Calculated properties

Compound & Symmetry & Case & Method & Result \\
\hline
BaPt(PO$_4$)$_2$ & #12 & T/K = 300 & r2SCAN & third-order anharmonic force in classically sampled thermal configurations as a percent of the harmonic force 13 \\
PdSi4P4 & P1 & at 600 K & r2SCAN & third-order anharmonic force in classically sampled thermal configurations as a percent of the harmonic force 22; Γ$_{4ph}$ as a percentage of Γ$_{total}$ for heat-carrying phonons 7; percentage of lattice thermal conductivity from wave-like tunnelling 3 \\
chalcopyrite InGaP2 & I-42d & at 600 K & r2SCAN & third-order anharmonic force in classically sampled thermal configurations as a percent of the harmonic force 23; Γ$_{4ph}$ as a percentage of Γ$_{total}$ for heat-carrying phonons 28; percentage of lattice thermal conductivity from wave-like tunnelling 1 \\
LiBaSb & #194 & T/K = 600 & r2SCAN+rVV10 & third-order anharmonic force in classically sampled thermal configurations as a percent of the harmonic force 25; Γ$_{4ph}$ as a percentage of Γ$_{total}$ for heat-carrying phonons 31; percentage of lattice thermal conductivity from wave-like tunnelling 4 \\
V$_4$Co$_5$As$_5$ & #82 & T/K = 300 & r2SCAN & third-order anharmonic force in classically sampled thermal configurations as a percent of the harmonic force 13; Γ$_{4ph}$ as a percentage of Γ$_{total}$ for heat-carrying phonons 2; percentage of lattice thermal conductivity from wave-like tunnelling 1 \\
CuCr$_5$Se$_8$ & #216 & T/K = 600 & r2SCAN & third-order anharmonic force in classically sampled thermal configurations as a percent of the harmonic force 28; Γ$_{4ph}$ as a percentage of Γ$_{total}$ for heat-carrying phonons 11; percentage of lattice thermal conductivity from wave-like tunnelling 10 \\
BaAgScSe3 & Cmcm & at 300 K & r2SCAN+rVV10 & third-order anharmonic force in classically sampled thermal configurations as a percent of the harmonic force 21; Γ$_{4ph}$ as a percentage of Γ$_{total}$ for heat-carrying phonons 10; percentage of lattice thermal conductivity from wave-like tunnelling 12 \\
Ca(PF$_6$)F & #2 & T/K = 300 & r2SCAN & third-order anharmonic force in classically sampled thermal configurations as a percent of the harmonic force 13 \\
La$_2$Ta$_3$O$_8$S$_2$ & #58 & T/K = 600 & r2SCAN & third-order anharmonic force in classically sampled thermal configurations as a percent of the harmonic force 21; Γ$_{4ph}$ as a percentage of Γ$_{total}$ for heat-carrying phonons 7; percentage of lattice thermal conductivity from wave-like tunnelling 28 \\
SrCa5S6 & C2/m & at 600 K & r2SCAN & third-order anharmonic force in classically sampled thermal configurations as a percent of the harmonic force 24; Γ$_{4ph}$ as a percentage of Γ$_{total}$ for heat-carrying phonons 16 \\
Ba$_3$MgGe$_2$ & #72 & T/K = 600 & r2SCAN & third-order anharmonic force in classically sampled thermal configurations as a percent of the harmonic force 29; Γ$_{4ph}$ as a percentage of Γ$_{total}$ for heat-carrying phonons 13; percentage of lattice thermal conductivity from wave-like tunnelling 21 \\
K$_4$HgP$_2$ & #166 & T/K = 300 & r2SCAN+rVV10 & third-order anharmonic force in classically sampled thermal configurations as a percent of the harmonic force 26; Γ$_{4ph}$ as a percentage of Γ$_{total}$ for heat-carrying phonons 10; percentage of lattice thermal conductivity from wave-like tunnelling 7 \\